Calculated properties

compound & space group & case & functional & remark & result & experiment \\
\hline
Sc$_{2}$MnCo$_{2}$Al & No. 12 & - & r2SCAN & doubtful: it includes the strain energy of another functional's geometry & ΔH$_{mix}$ relative to Sc$_{2}$Mn$_{3}$Al (R-3m) and Sc$_{2}$Co$_{3}$Al (R-3m) -136.0 meV atom⁻¹ & - \\
MgV$_{4}$AlC$_{2}$ & No. 187 & - & r2SCAN & - & absolute value of the nuclear quadrupole coupling constant of aluminum 13.1 MHz; maximum aluminum nuclear quadrupole resonance (NQR) frequency 3.92 MHz; principal EFG component V$_{zz}$ at the C site 0.18 ×10²¹ V/m²; carbon electric field gradient (EFG) asymmetry parameter 0.00 & - \\
Li3TlTiS4 & P-43m & Ti vacancy, in the growth that favours it most & r2SCAN+rVV10 with HSE06 band edges & further charges may be stable & E$_{f}$(q = +2, E$_{F}$ = E$_{VBM}$) -1.43 eV; E$_{f}$(q = +1, E$_{F}$ = E$_{VBM}$) 0.03 eV; E$_{f}$(q = 0, E$_{F}$ = E$_{VBM}$) 1.57 eV; E$_{f}$(q = -1, E$_{F}$ = E$_{VBM}$) 4.15 eV; E$_{f}$(q = -2, E$_{F}$ = E$_{VBM}$) 6.39 eV; E$_{f}$(q = -4, E$_{F}$ = E$_{VBM}$) 13.09 eV & - \\
TaNiAgAl & F-43m & - & SevenNet-0 (machine-learned potential) & - & bulk modulus K 164 GPa & - \\
Hf$_{6}$N & No. 162 & - & r2SCAN & - & largest phonon frequency in the Brillouin zone 496 cm^-1; average phonon frequency ⟨ω⟩ 171 cm^-1; Debye temperature Θ$_{D}$ based on the mean phonon frequency ⟨ω⟩ 327 K; largest phonon band gap 292 cm^-1; zero-point energy (ZPE) 31.7 meV atom⁻¹; gravimetric heat capacity at constant volume (298 K) 0.149 kJ/(kg K) & - \\
ScNiSb$_{2}$ & No. 129 & - & r2SCAN & - & Fermi-level DOS including spin-orbit effects 0.59 per eV per atom & - \\
anti-ReO3 Cu$_{3}$N & - & (210) facet, top layer Cu, then Cu$_{2}$N and, on the other side, top layer Cu$_{2}$N, then Cu & r2SCAN & - & mean E$_{surf}$ 1.14 J/m²; mean tensile surface stress averaged over in-plane directions 1.7 N/m & - \\
CoNi$_{3}$ & No. 139 & - & r2SCAN & - & shear modulus 105 GPa; Young's modulus of elasticity 272 GPa; Poisson's coefficient ν 0.29; ρ 9.22 g/cm3; modulus of hydrostatic compression 218 GPa; universal anisotropy index A^U 1.1 & - \\
LaY$_{2}$Al$_{3}$O$_{9}$ & No. 8 & - & r2SCAN & doubtful & harmonic mean of the directional hole effective masses 4.671 m0 & - \\
LiSO$_{3}$F & No. 12 & biaxial ε$_{∥}$ = +0.75%, (001) plane & CHGNet 0.3.0+D3(BJ) (machine-learned potential) & - & frequency of the lowest Γ-point optical mode (negative values denote imaginary frequencies) 68.25 cm^-1 & - \\
Cr$_{3}$Rh & No. 223 & - & r2SCAN & metallic, and in good metals electrons carry most of the heat & K/G 1.46; speed of sound (longitudinal) 5.34 km/s; transverse elastic wave velocity v$_{t}$ 3.19 km/s; Debye velocity 3.53 km/s; Debye temp. 443 K; minimum phonon thermal conductivity 1.2 W m-1 K-1 & Debye temperature 460 K (β A15) \\
rhombohedral AgBiSe$_{2}$ & No. 166 & hydrogen interstitial defect ($\mathrm{H_{i}}$), in the growth regime where the defect forms most readily & r2SCAN with HSE06 band edges & - & energy of defect formation with the Fermi level at the gap centre 1.46 eV & - \\